| compound | theory | valence offset (film less substrate) [eV] | conduction offset (film less substrate) [eV] |
|---|---|---|---|
| cubic CuBr(100)/cubic ZnGa$_2$O$_4$(100) interface, lattice match 2 | r2SCAN+rVV10 with HSE06 band edges | 3.62 | 1.39 |
| hexagonal BN(0001)/orthorhombic GeS(100) interface | r2SCAN+rVV10 with HSE06 band edges | -1.57 | 2.26 |